DFT results

Calculations on Ti7NbMo2Ni2 (I4mm) with PBEsol yield a unit-cell volume (24 atoms) of 360.2 Å³ and a volume per atom of 15.01 Å³.

With r2SCAN, we obtain for C14 ZrFe2 (P63/mmc) a unit-cell volume (12 atoms) of 180.0 Å³.

With r2SCAN, we obtain for W3Mo3Ru2 (P-4m2) a unit-cell volume of 122.6 Å³, a number of formula units Z of 1 and a volume per atom of 15.32 Å³.

With PBEsol, we obtain for Al2Mn (Fm-3m) a unit-cell volume of 200.5 Å³ and a number of atoms in the cell of 12.

With vdW-DF, we obtain for GaPOS3 (P1) a unit-cell volume (Z = 1) of 133.5 Å³ and a volume per atom of 22.25 Å³.

With r2SCAN, we obtain for Cs2SiO2(OH)2 (P-1) a unit-cell volume (18 atoms) of 305.3 Å³.

Calculations on cubic SiB6 with LAK yield a unit-cell volume of 71.33 Å³, a number of formula units Z of 1 and a volume per atom of 10.19 Å³.

Calculations on MnFe2HfSb(PO4)6 (P1) with r2SCAN+U yield a unit-cell volume of 447.6 Å³ and a number of formula units Z of 1.

Calculations on SnBeSe2 (P63mc) with BEEF-vdW yield a unit-cell volume (8 atoms) of 198.1 Å³ and a volume per atom of 24.77 Å³.

With rMS-RPBEl, we obtain for KClF6 (R-3) (remark: doubtful) a unit-cell volume (hexagonal axes) of 433.5 Å³ and a number of atoms in the cell of 24.

With PBE, we obtain for YMoFe11 (Imm2) a unit-cell volume of 336.7 Å³ and a number of formula units Z of 2.

Calculations on NaLaZr2O6 (P4/mmm) with SevenNet-0 (machine-learned potential) yield a unit-cell volume of 144.0 Å³ and a number of atoms in the cell of 10.

Calculations on RuNi2Al3 (P2/m) with PBEsol yield a unit-cell volume of 73.54 Å³ and a number of formula units Z of 1.

Calculations on HfZr2Pt2Se10 (C2/m) with PET-MAD-S 1.6+D3(BJ) (machine-learned potential) yield a unit-cell volume of 719.4 Å³, a number of formula units Z of 2 and a volume per atom of 23.98 Å³.

Calculations on Bi2Sb2Se3STe2 (Pm) with LDA yield a unit-cell volume of 276.2 Å³ and a number of formula units Z of 1.

Calculations on WCo4 (I4/m) with PBEsol yield a unit-cell volume (Z = 2) of 111.5 Å³.

With r2SCAN+rVV10, we obtain for BiNbSb2Te6 (P312) a unit-cell volume (Z = 8) of 2550 Å³.

Calculations on InBiTe2 (R-3m) with LDA yield a unit-cell volume (hexagonal axes, 12 atoms) of 371.0 Å³ and a volume per atom of 30.91 Å³.

With r2SCAN, we obtain for Y2AuZn4Al3 (P-4m2) a unit-cell volume (Z = 1) of 184.5 Å³.

Calculations on Zn4SSeTe2 (C2/m) with PBEsol yield a unit-cell volume of 317.7 Å³ and a number of formula units Z of 2.

With r2SCAN, we obtain for Ba3CdSn2O8 (Pm) a unit-cell volume of 226.5 Å³, a number of formula units Z of 1 and a volume per atom of 16.18 Å³.

With r2SCAN, we obtain for ScPd6Sb2 (C2/m) a unit-cell volume (18 atoms) of 302.4 Å³.

Calculations on FeNiB2 (Pmc21) with PBEsol yield a unit-cell volume (8 atoms) of 61.41 Å³ and a volume per atom of 7.676 Å³.

With MACE-MPA-0 (machine-learned potential), we obtain for Zn2HfO4 (Cmmm) a unit-cell volume of 171.6 Å³ and a number of formula units Z of 2.

With r2SCAN+D3(BJ), we obtain for C18H10O4 (P-1) a unit-cell volume of 312.2 Å³ and a number of formula units Z of 1.

Calculations on Ge3Si5 (Pmm2) with Tersoff (force field) yield a unit-cell volume of 167.6 Å³ and a number of formula units Z of 1.

With HSE06, we obtain for scheelite-type LaAsO4 a unit-cell volume (24 atoms) of 319.0 Å³.

Calculations on WSi (P-6m2) with PET-OMAD-S (machine-learned potential) yield a unit-cell volume (2 atoms) of 29.12 Å³ and a volume per atom of 14.56 Å³.

Calculations on Sc2LuAlO6 (P-6m2) with SCAN yield a unit-cell volume (10 atoms) of 119.3 Å³.

With r2SCAN, we obtain for Mn2RuSi (I-4m2) a unit-cell volume of 103.3 Å³, a number of formula units Z of 2 and a volume per atom of 12.91 Å³.

With MACE-MPA-0 (machine-learned potential), we obtain for SrAlB2O6 (R-3) a unit-cell volume (hexagonal axes, Z = 3) of 344.0 Å³.

Calculations on PbSnSbBi (R3m) with PBE yield a unit-cell volume (hexagonal axes, Z = 3) of 416.7 Å³.